Simulation summary

Pt$_{6}$FeTa$_{2}$ (C2/m)
functional: r²SCAN
energy above the ground-state hull: 97 meV/atom
atomization energy per atom: 6.67 eV per atom
density of states at the Fermi level: 0.42 per eV per atom
bare Sommerfeld coefficient: 9.00 mJ/(mol K²)
calculated density: 19.06 g/cm³
E$_{form}$ (SOC): -0.577 eV per atom

SnV$_{8}$Hf$_{3}$ (P3m1)
functional: r²SCAN
energy above the ground-state hull: 89 meV/atom
atomization energy per atom: 5.00 eV per atom
density of states at the Fermi level: 1.02 per eV per atom
bare Sommerfeld coefficient: 28.7 mJ/(mol K²)
calculated density: 8.93 g/cm³
E$_{form}$ (SOC): -0.022 eV per atom

In10IrS10 (Pbam)
functional: r2SCAN+rVV10
energy above the ground-state hull: 45 meV/atom
atomization energy per atom: 3.72 eV per atom
density of states at the Fermi level: 0.05 per eV per atom
bare Sommerfeld coefficient: 2.3 mJ/(mol K²)
calculated density: 5.38 g/cm³
E$_{form}$ (SOC): -0.626 eV per atom

Mg$_{11}$Ca$_{3}$ (Immm)
functional: r²SCAN
energy above the ground-state hull: 81 meV/atom
atomization energy per atom: 1.79 eV per atom
density of states at the Fermi level: 0.57 per eV per atom
bare Sommerfeld coefficient: 18.8 mJ/(mol K²)
calculated density: 1.68 g/cm³

PtCo$_{4}$Zr (F$\bar{4}$3m)
functional: r²SCAN
energy above the ground-state hull: 80 meV/atom
atomization energy per atom: 5.37 eV per atom
density of states at the Fermi level: 1.17 per eV per atom
bare Sommerfeld coefficient: 16.62 mJ/(mol K²)
calculated density: 11.04 g/cm³
E$_{form}$ (SOC): -0.319 eV per atom

CuMg$_{5}$ (P4/mmm)
functional: r²SCAN
energy above the ground-state hull: 39 meV/atom
atomization energy per atom: 2.08 eV per atom
density of states at the Fermi level: 0.36 per eV per atom
bare Sommerfeld coefficient: 5.10 mJ/(mol K²)
calculated density: 2.55 g/cm³

PdNbTe$_{5}$ (Pnma)
functional: r2SCAN+rVV10
energy above the ground-state hull: 0.0 meV/atom
atomization energy per atom: 3.80 eV per atom
density of states at the Fermi level: 0.28 per eV per atom
bare Sommerfeld coefficient: 4.62 mJ/(mol K²)
calculated density: 7.20 g/cm³
E$_{form}$ (SOC): -0.409 eV per atom

Ba2RhAg (R3m)
functional: r2SCAN+rVV10
energy above the ground-state hull: 66 meV/atom
atomization energy per atom: 3.51 eV per atom
density of states at the Fermi level: 0.27 per eV per atom
bare Sommerfeld coefficient: 2.56 mJ/(mol K²)
calculated density: 5.30 g/cm³

ZrAsP (P4/nmm)
functional: r²SCAN
energy above the ground-state hull: 42 meV/atom
atomization energy per atom: 4.98 eV per atom
density of states at the Fermi level: 0.35 per eV per atom
bare Sommerfeld coefficient: 2.49 mJ/(mol K²)
calculated density: 6.10 g/cm³

Al$_{3}$ZnMg$_{3}$Ge$_{2}$ (P$\bar{6}$2m)
functional: r²SCAN
energy above the ground-state hull: 57 meV/atom
atomization energy per atom: 2.92 eV per atom
density of states at the Fermi level: 0.23 per eV per atom
bare Sommerfeld coefficient: 4.95 mJ/(mol K²)
calculated density: 3.77 g/cm³

TiCoNiGe (F-43m)
functional: r²SCAN
energy above the ground-state hull: 119 meV/atom
atomization energy per atom: 4.93 eV per atom
density of states at the Fermi level: 0.43 per eV per atom
bare Sommerfeld coefficient: 4.08 mJ/(mol K²)
calculated density: 7.97 g/cm³

YbB$_{6}$ (Pm$\bar{3}$m)
functional: r²SCAN
energy above the ground-state hull: 0.0 meV/atom
atomization energy per atom: 6.09 eV per atom
density of states at the Fermi level: 0.25 per eV per atom
bare Sommerfeld coefficient: 4.06 mJ/(mol K²)
calculated density: 5.69 g/cm³
E$_{form}$ (SOC): -0.487 eV per atom
experiment: density = 5.556 g/cm³ (300 K, X-ray)

Sc5SbTe4 (I4/m)
functional: r2SCAN+rVV10
energy above the ground-state hull: 53 meV/atom
atomization energy per atom: 4.67 eV per atom
density of states at the Fermi level: 0.68 per eV per atom
bare Sommerfeld coefficient: 16.1 mJ/(mol K²)
calculated density: 5.65 g/cm³
E$_{form}$ (SOC): -1.271 eV per atom

Sr4CuAg3 (Pmm2)
functional: r²SCAN
energy above the ground-state hull: 20 meV/atom
atomization energy per atom: 2.68 eV per atom
density of states at the Fermi level: 0.59 per eV per atom
bare Sommerfeld coefficient: 11.20 mJ/(mol K²)
calculated density: 4.97 g/cm³

Mo$_{3}$KS$_{3}$ (P6$_{3}$/m)
functional: r²SCAN
energy above the ground-state hull: 0.0 meV/atom
atomization energy per atom: 4.75 eV per atom
density of states at the Fermi level: 0.007 per eV per atom
bare Sommerfeld coefficient: 0.112 mJ/(mol K²)
calculated density: 4.68 g/cm³

Mg6ZnIn3 (P21/m)
functional: r²SCAN
energy above the ground-state hull: 49 meV/atom
atomization energy per atom: 1.98 eV per atom
density of states at the Fermi level: 0.37 per eV per atom
bare Sommerfeld coefficient: 8.7 mJ/(mol K²)
calculated density: 4.28 g/cm³